Computed values

TmPt2Sn in P63/mmc by DFT (r2SCAN) → spectral width of the indefinite-permittivity range 0.00 eV, absorptive part ε_2 of the interband dielectric function averaged from 800 to 2500 nm 26